First-principles data

MgO<sub>8</sub>Zn<sub>7</sub> (space group R3m, No. 160), neutral missing oxygen atom (site 2 of 8), 48-atom supercell by hybrid DFT (HSE06) -> calculated maximum gap around the Fermi energy 1.884 eV, calculated energy gap between occupied and unoccupied states 1.884 eV
LaNi<sub>2</sub>O<sub>4</sub> (space group C2/c, No. 15), strontium at the lanthanum position, substitution level 1/4 by r2SCAN50 -> calculated maximum gap around the Fermi energy 4.096 eV, calculated energy gap between occupied and unoccupied states 4.096 eV, net μ<sub>spin</sub> per cell 5 μ_B, highest spin magnetic moment among all atomic sites 1.279 μ_B